Within r2SCAN, Ga$_4$Al$_2$As$_3$P$_3$ (P3m1) is found to have a unit cell volume of 258.6 Å³ and a number of atoms in the cell of 12.

CeSc$_3$In$_4$(BO$_3$)$_8$ (R-3) was studied in HSE06, where its unit cell volume (hexagonal axes, 120 atoms) equals 1282 Å³.